{"compound": "Cs2BaMnBr6", "space_group": "P-3m1", "method": "MACE-MPA-0 (machine-learned potential)", "conventional cell volume [Å³]": 433.7, "number of atoms in the cell": 10}
{"compound": "CsHf2Rh8Sb2", "space_group": "P4/mmm", "method": "r2SCAN", "conventional cell volume (13 atoms) [Å³]": 258.3}
{"compound": "bcc V", "method": "MACE-MPA-0 (machine-learned potential)", "conventional cell volume [Å³]": 26.45, "number of atoms in the cell": 2}
{"compound": "AgV3O8", "space_group": "P21/m", "method": "PBE+U", "conventional cell volume [Å³]": 318.0, "number of atoms in the cell": 24}
{"compound": "LiAu2CuSe2", "space_group": "P-6m2", "method": "PBEsol", "conventional cell volume (Z = 1) [Å³]": 98.17}
{"compound": "SrSc2TiO6", "space_group": "P4/mmm", "method": "PBEsol", "conventional cell volume (Z = 1) [Å³]": 123.3}
{"compound": "SrAg3Ga2", "space_group": "P6/mmm", "method": "PET-OMAD-S (machine-learned potential)", "conventional cell volume (Z = 1) [Å³]": 120.4}
{"compound": "LiCd2AlS4", "space_group": "P-3m1", "method": "HSEsol", "conventional cell volume (8 atoms) [Å³]": 156.4}
{"compound": "β-cristobalite SiO2", "space_group": "I-42d", "method": "non-SCC DFTB (tight binding)", "conventional cell volume (Z = 4) [Å³]": 169.0, "volume per atom [Å³]": 14.08}
{"compound": "BiNiSc2O6", "space_group": "R3", "method": "r²SCAN+U", "conventional cell volume (hexagonal axes, Z = 3) [Å³]": 365.4, "volume per atom [Å³]": 12.18}
{"compound": "Lu6AlGaN2", "space_group": "Fm-3m", "method": "rMS-RPBEl", "remark": "doubtful: the cell isn't fully relaxed", "conventional cell volume (40 atoms) [Å³]": 793.0, "volume per atom [Å³]": 19.83}
{"compound": "Ba2Ge", "space_group": "Pnma", "method": "r2SCAN", "conventional cell volume [Å³]": 948.7, "number of formula units Z": 8}
{"compound": "Y2MoO6", "space_group": "I-42m", "method": "HSE06", "conventional cell volume [Å³]": 254.6, "number of atoms in the cell": 18, "volume per atom [Å³]": 14.15}
{"compound": "NiRh3Pt", "space_group": "Cm", "method": "PBE", "conventional cell volume (10 atoms) [Å³]": 138.0}
{"compound": "BaLaGaO4", "space_group": "I4mm", "method": "MACE-MPA-0+D3(BJ) (machine-learned potential)", "conventional cell volume [Å³]": 199.3, "number of formula units Z": 2, "volume per atom [Å³]": 14.23}
{"compound": "Mo4C3", "space_group": "C2/m", "method": "LDA", "conventional cell volume (Z = 2) [Å³]": 150.6}